Simulation summary

Calculations on ZrMoSe2Te2 (P-6m2, hexagonal) with PBEsol+DMFT yield a Sommerfeld coefficient γ of 9.960 mJ/(mol K²).
With PBEsol+DMFT, we obtain for MnCrB2 (I-4m2, tetragonal) (SL with (m, n) = (1, 1)) a Sommerfeld coefficient γ of 19.852 mJ/(mol K²).